{"compound": "BaHgO2", "space_group": "R-3m", "method": "HSE06@PBE", "calculated energy band gap [eV]": 3.93}
{"compound": "cubic SrF2", "space_group": "Fm-3m", "system": "at 6 GPa", "method": "HSE06@PBE", "calculated energy band gap [eV]": 9.54}